Computed values

At the PET-MAD-S 1.6 (machine-learned potential) level, rhombohedral AlB2Ga2Sb5 (R3m) shows a Hill shear modulus of 39.43 GPa, a modulus of elasticity (Hill average) of 97.95 GPa, a stiffness matrix element C11 of 115.0 GPa, a stiffness matrix element C12 of 33.25 GPa, a stiffness matrix element C13 of 32.69 GPa and a stiffness matrix element C33 of 145.8 GPa.